Simulation summary

Na2Ni2TiS4 (C2/m) by r2SCAN with spin–orbit coupling → anisotropy constant K 0.16 MJ/m³, E_MCA 0.074 meV per magnetic atom, spin part of the magnetisation 0.12 T